DFT results

M06-HF predicts that ordered Al$_{0.5}$Ga$_{0.5}$N (No. 160) (biaxially strained by +1.6% in the (0001) plane, cell otherwise fixed) has a calculated E$_{g}$^dir of 10.26 eV.
r2SCAN with HSE06 band edges predicts that a missing Y atom (v$_{\mathrm{Y}}$) in La$_{3}$YO$_{6}$ (No. 148) (Wyckoff position 3a at (0, 0, 0), chemical potentials most favourable to the defect) (remark: further charges may be stable) has a ΔE$_{f}$(q = +3) with the Fermi energy at the VBM of 3.50 eV, a ΔE$_{f}$(q = +2) with the Fermi energy at the VBM of 3.52 eV, a ΔE$_{f}$(q = +1) with the Fermi energy at the VBM of 4.19 eV, a ΔE$_{f}$(q = 0) with the Fermi energy at the VBM of 5.11 eV, a ΔE$_{f}$(q = -1) with the Fermi energy at the VBM of 6.73 eV and a ΔE$_{f}$(q = -3) with the Fermi energy at the VBM of 9.82 eV.
r²SCAN predicts that Sc$_{5}$RuIn$_{2}$ (No. 55) has a colour parameter L* of 76, a CIELAB a* (+ red, − green) of 1, a b* value of 1 and a C* of 2.
HSE06 gives CsK2AsO4 (I-42m) (+0.5% uniaxial strain along [110]) an electron effective mass of 0.43 m0.